{"formula": "WMoTe2Se2", "sg": "P-6m2", "xc": "r2SCAN+rVV10 and r2SCAN", "⟨ħω_LO⟩ [meV]": 31}